crystal & symmetry & functional & result & expt. \\
\hline
CaCo3Pd4O12 & Im-3 & r²SCAN+U & energy above hull 113 meV/atom; states at Fermi level 0.37 per eV per atom; unenhanced Sommerfeld coefficient 17.4 mJ/(mol K²); density 6.55 g/cm³ & - \\
Y2ScRu5B2 & P4/mbm & DFT (r2SCAN) & energy above hull 66 meV/atom; cohesive energy 6.07 eV/atom; states at Fermi level 0.82 per eV per atom; unenhanced Sommerfeld coefficient 19.4 mJ/(mol K²); density 8.48 g/cm³ & - \\
Zr2TiPd3 & Cmmm & DFT (r2SCAN) & energy above hull 92 meV/atom; cohesive energy 5.29 eV/atom; states at Fermi level 0.70 per eV per atom; unenhanced Sommerfeld coefficient 9.90 mJ/(mol K²); density 8.59 g/cm³ & - \\
ScZr2Ru & P4mm & DFT (r2SCAN) & energy above hull 45 meV/atom; cohesive energy 5.76 eV/atom; states at Fermi level 0.70 per eV per atom; unenhanced Sommerfeld coefficient 6.56 mJ/(mol K²); density 6.67 g/cm³ & - \\
Hf2ZrIr9 & P4/mmm & DFT (r2SCAN) & energy above hull 1 meV/atom; cohesive energy 7.71 eV/atom; states at Fermi level 0.67 per eV per atom; unenhanced Sommerfeld coefficient 18.8 mJ/(mol K²); density 19.62 g/cm³; formation energy with spin-orbit coupling -0.825 eV/atom & - \\
BaZn & Pm-3m & DFT (r2SCAN) & energy above hull 31 meV/atom; cohesive energy 1.91 eV/atom; states at Fermi level 0.72 per eV per atom; unenhanced Sommerfeld coefficient 3.40 mJ/(mol K²); density 4.96 g/cm³ & - \\
Mg2Co3P & R-3m & DFT (r2SCAN) & energy above hull 89 meV/atom; cohesive energy 3.75 eV/atom; states at Fermi level 0.30 per eV per atom; unenhanced Sommerfeld coefficient 4.26 mJ/(mol K²); density 5.65 g/cm³ & - \\
NiPd3Ge4 & Pm & DFT (r2SCAN) & energy above hull 17 meV/atom; cohesive energy 4.42 eV/atom; states at Fermi level 0.28 per eV per atom; unenhanced Sommerfeld coefficient 5.20 mJ/(mol K²); density 8.98 g/cm³ & - \\
yttrium bismuthide (YBi) & P63/mmc & r²SCAN+rVV10 & energy above hull 65 meV/atom; cohesive energy 4.52 eV/atom; states at Fermi level 0.14 per eV per atom; unenhanced Sommerfeld coefficient 0.64 mJ/(mol K²); density 7.73 g/cm³; formation energy with spin-orbit coupling -1.056 eV/atom & YBi (NaCl type, Fm-3m): formation enthalpy -44 kcal/mol \\
Sc3IrZn & Cmcm & DFT (r2SCAN) & energy above hull 73 meV/atom; cohesive energy 4.75 eV/atom; states at Fermi level 0.45 per eV per atom; unenhanced Sommerfeld coefficient 5.30 mJ/(mol K²); density 6.80 g/cm³; formation energy with spin-orbit coupling -0.613 eV/atom & - \\
AuSb3S & P21/m & r²SCAN+rVV10 & energy above hull 109 meV/atom; cohesive energy 3.09 eV/atom; states at Fermi level 0.16 per eV per atom; unenhanced Sommerfeld coefficient 1.90 mJ/(mol K²); density 7.89 g/cm³; formation energy with spin-orbit coupling -0.041 eV/atom & - \\
La3BiSe2 & P-3m1 & r²SCAN+rVV10 & energy above hull 21 meV/atom; cohesive energy 5.37 eV/atom; states at Fermi level 0.46 per eV per atom; unenhanced Sommerfeld coefficient 6.42 mJ/(mol K²); density 7.06 g/cm³; formation energy with spin-orbit coupling -1.926 eV/atom & - \\
Co2ZnSi & Fm-3m & DFT (r2SCAN) & energy above hull 31 meV/atom; cohesive energy 4.14 eV/atom; states at Fermi level 0.30 per eV per atom; unenhanced Sommerfeld coefficient 2.84 mJ/(mol K²); density 8.11 g/cm³ & - \\
RhPtZn3Sn2 & P63/mmc & DFT (r2SCAN) & energy above hull 10 meV/atom; cohesive energy 3.57 eV/atom; states at Fermi level 0.33 per eV per atom; unenhanced Sommerfeld coefficient 5.53 mJ/(mol K²); density 9.77 g/cm³; formation energy with spin-orbit coupling -0.416 eV/atom & - \\
Fe31Si12 & P321 & DFT (r2SCAN) & energy above hull 62 meV/atom; cohesive energy 4.83 eV/atom; states at Fermi level 0.65 per eV per atom; unenhanced Sommerfeld coefficient 65.8 mJ/(mol K²); density 6.86 g/cm³ & - \\
SrScCu10 & Pmmm & DFT (r2SCAN) & energy above hull 24 meV/atom; cohesive energy 3.82 eV/atom; states at Fermi level 0.49 per eV per atom; unenhanced Sommerfeld coefficient 14.0 mJ/(mol K²); density 7.26 g/cm³ & - \\
TiV4W & F-43m & DFT (r2SCAN) & energy above hull 20 meV/atom; cohesive energy 5.24 eV/atom; states at Fermi level 1.68 per eV per atom; unenhanced Sommerfeld coefficient 23.70 mJ/(mol K²); density 8.44 g/cm³; formation energy with spin-orbit coupling -0.014 eV/atom & - \\
Ce2MnCoSb2O2 & Pm & DFT (r2SCAN) & energy above hull 46 meV/atom; cohesive energy 5.19 eV/atom; states at Fermi level 0.44 per eV per atom; unenhanced Sommerfeld coefficient 8.24 mJ/(mol K²); density 6.99 g/cm³; formation energy with spin-orbit coupling -1.861 eV/atom & - \\
BaGeF & R-3m & DFT (r2SCAN) & energy above hull 50 meV/atom; cohesive energy 4.62 eV/atom; states at Fermi level 0.03 per eV per atom; unenhanced Sommerfeld coefficient 0.21 mJ/(mol K²); density 5.29 g/cm³ & - \\
NbCoNiZn & F-43m & DFT (r2SCAN) & energy above hull 5 meV/atom; cohesive energy 4.54 eV/atom; states at Fermi level 0.18 per eV per atom; unenhanced Sommerfeld coefficient 1.72 mJ/(mol K²); density 8.79 g/cm³ & - \\
Zr3P2 & Pnma & DFT (r2SCAN) & energy above hull 0.0 meV/atom; cohesive energy 6.16 eV/atom; states at Fermi level 0.47 per eV per atom; unenhanced Sommerfeld coefficient 5.60 mJ/(mol K²); density 5.94 g/cm³ & - \\
V4Fe & C2/m & DFT (r2SCAN) & energy above hull 41 meV/atom; cohesive energy 4.70 eV/atom; states at Fermi level 0.85 per eV per atom; unenhanced Sommerfeld coefficient 9.95 mJ/(mol K²); density 6.80 g/cm³ & - \\
Sc5MgPt6 & Immm & DFT (r2SCAN) & energy above hull 7 meV/atom; cohesive energy 5.91 eV/atom; states at Fermi level 0.47 per eV per atom; unenhanced Sommerfeld coefficient 13.3 mJ/(mol K²); density 11.28 g/cm³; formation energy with spin-orbit coupling -1.223 eV/atom & - \\
Hf2CuBi & P21/m & DFT (r2SCAN) & energy above hull 74 meV/atom; cohesive energy 4.87 eV/atom; states at Fermi level 0.60 per eV per atom; unenhanced Sommerfeld coefficient 5.64 mJ/(mol K²); density 12.64 g/cm³; formation energy with spin-orbit coupling -0.126 eV/atom & - \\